DFT results

| Crystal | Symmetry | Method | Result |
|---|---|---|---|
| Ba1 O7 Te2 | P2/c, #13 | r2SCAN | cell volume V 289.0 Å³; number of formula units Z 2 |
| Ga3 Mg1 Pd4 | R3, #146 | r2SCAN | unit cell volume (hexagonal axes, 24 atoms) 360.0 Å³ |
| ordered In₀.₆Al₀.₄P₀.₂As₀.₈ | R3m, #160 | SevenNet-0 (machine-learned potential) | volume of the unit cell (hexagonal axes, 30 atoms) 790.1 Å³; volume per atom 26.34 Å³ |
| Be4 S3 Se1 | P-43m, #215 | PET-OMat-S (machine-learned potential) | unit cell volume 121.5 Å³; number of formula units Z 1; volume per atom 15.18 Å³ |